Formula, Method, Remark, Result
amorphous Si89Ge11 oxide, r2SCAN+rVV10, a learned potential made the glass, mean Born effective charge of germanium 3.18 e; mean Born effective charge of oxygen -1.60 e; mean Born effective charge of silicon 3.21 e
"amorphous Ge-Se-Si (39 at.% Se and 11 at.% Si, balance Ge)", r2SCAN+rVV10, a learned potential made the glass, mean Born effective charge of germanium 1.09 e; mean Born effective charge of selenium -1.90 e; mean Born effective charge of silicon 1.83 e